According to r2SCAN, orthorhombic SrPbLaF7 (space group Imm2) has a theoretical least direct gap of 5.56 eV.
According to r2SCAN, rhombohedral SrMn3O6 (space group R3) has a theoretical least direct gap of 0.71 eV.
At the r²SCAN+U level, Cu2CrF9 (space group C2/c) shows a theoretical least direct gap of 0.74 eV.
At the HSE06 level, hexagonal KCuSe (space group P-6m2) shows a theoretical least direct gap of 1.45 eV.
At the HSE06 level, trigonal In3SnPS3 (space group P3m1) shows a theoretical least direct gap of 1.14 eV.
According to r²SCANh, Ag3Cu3Au2S4 (space group R-3m) has a theoretical least direct gap of 1.20 eV and a density of 7.19 g/cm³.
According to HSE06+D3, orthorhombic NaPbIF2 (space group Cmcm) has a theoretical least direct gap of 4.23 eV, a density of 6.12 g/cm³ and an energy above competing phases of 24 meV/atom.
According to HSE06, trigonal Tl2SnF6 (space group P-3m1) has a theoretical least direct gap of 5.55 eV.